Calculated properties

crystal	space group	case	functional	hole mobility from full matrix elements [cm²/(V s)]
monoclinic AlAgSeS	Cc	-	full matrix elements in PBEsol, on HSE06's bands	14
SiC	Pnnm	carriers: holes	full matrix elements in PBEsol, on HSE06's bands	140
chalcopyrite BeSiAs2	-	-	full matrix elements in PBEsol, on HSE06's bands	650